We ran r2SCAN + spin-orbit coupling on Zn4As2Se [Cmcm] and found that its valence spin splitting is 0.00 meV, its valence spin splitting coefficient α is 0.00 eV Å, its conduction spin splitting is 0.00 meV and its conduction spin splitting coefficient α is 0.00 eV Å.